DFT results

1. SrZr2TeS3 (I4/mmm, tetragonal), (001)-oriented surface: r²SCAN+rVV10 work function 4.55 eV
2. β-PtAl, (110)-oriented surface: PBE work function 4.77 eV
3. Cs2GeI6 (Fm-3m, cubic), (111)-oriented surface, 13.1 Å thick: PBEsol work function 5.48 eV
4. FeNiSi4 (R-3m, rhombohedral), (11-20)-oriented surface, 5.7 Å thick: LDA (remark: doubtful) work function 4.98 eV
5. CsCl-type LaIn (Pm-3m, cubic), (111)-oriented surface: r2SCAN work function 3.43 eV
6. B2 ScRh, (110)-oriented surface, 9.0 Å thick: rVV10 work function 4.30 eV
7. CsCl-type LuRh, (110)-oriented surface: r²SCAN+rVV10 work function 3.94 eV
8. Ba2CaPd2 (P4/mbm, tetragonal), (310)-oriented surface: r2SCAN work function 2.42 eV